Computed values

Al3 Au1 La2 [#194] was studied in r2SCAN meta-GGA, where its mean Bader basin volume (La) equals 23.1 Å³, its mean Bader basin volume (Au) equals 30.6 Å³ and its mean Bader basin volume (Al) equals 18.2 Å³. Cs1 O6 Ta1 U1 [#74] was studied in r2SCAN meta-GGA, where its mean Bader basin volume (Cs) equals 39.4 Å³, its mean Bader basin volume (U) equals 14.2 Å³, its mean Bader basin volume (Ta) equals 9.0 Å³ and its mean Bader basin volume (O) equals 15.8 Å³. Within r2SCAN meta-GGA, Sr1 Zn2 [#191] is found to have a mean Bader basin volume (Sr) of 20.7 Å³ and a mean Bader basin volume (Zn) of 27.1 Å³. Within r2SCAN+rVV10, Rb2AgNbTe4 [Fddd] is found to have a mean Bader basin volume (Rb) of 30.4 Å³, a mean Bader basin volume (Ag) of 24.2 Å³, a mean Bader basin volume (Nb) of 17.8 Å³ and a mean Bader basin volume (Te) of 49.0 Å³. Au1 In2 Pd1 [#164] was studied in r2SCAN meta-GGA, where its mean Bader basin volume (Pd) equals 20.4 Å³, its mean Bader basin volume (Au) equals 24.8 Å³ and its mean Bader basin volume (In) equals 19.9 Å³. Within r2SCAN meta-GGA, zavaritskite (BiOF) is found to have a mean Bader basin volume (Bi) of 17.8 Å³, a mean Bader basin volume (O) of 11.0 Å³ and a mean Bader basin volume (F) of 14.7 Å³. Within r2SCAN meta-GGA, ordered AgGa2.5Al2.5 [#12] is found to have a mean Bader basin volume (Ag) of 22.0 Å³, a mean Bader basin volume (Ga) of 19.8 Å³ and a mean Bader basin volume (Al) of 13.7 Å³. Within r2SCAN+U+rVV10, Br1 Fe1 I2 [#44] is found to have a mean Bader basin volume (Fe) of 12.5 Å³, a mean Bader basin volume (I) of 43.3 Å³ and a mean Bader basin volume (Br) of 37.6 Å³. Ba10 Cl4 I1 N5 [#166] was studied in r2SCAN+rVV10, where its mean Bader basin volume (Ba) equals 27.5 Å³, its mean Bader basin volume (N) equals 21.6 Å³, its mean Bader basin volume (I) equals 45.0 Å³ and its mean Bader basin volume (Cl) equals 33.2 Å³. LaIrSb [P-62m] was studied in r2SCAN meta-GGA, where its mean Bader basin volume (La) equals 20.6 Å³, its mean Bader basin volume (Ir) equals 24.9 Å³ and its mean Bader basin volume (Sb) equals 24.1 Å³. Within r2SCAN meta-GGA, Fe1 Pt3 Si4 Zr2 [#115] is found to have a mean Bader basin volume (Zr) of 14.0 Å³, a mean Bader basin volume (Fe) of 11.9 Å³, a mean Bader basin volume (Pt) of 23.5 Å³ and a mean Bader basin volume (Si) of 11.4 Å³. Within r2SCAN+rVV10, Br8 Ga2 K1 Na1 [#148] is found to have a mean Bader basin volume (K) of 25.2 Å³, a mean Bader basin volume (Na) of 9.8 Å³, a mean Bader basin volume (Ga) of 12.6 Å³ and a mean Bader basin volume (Br) of 39.2 Å³.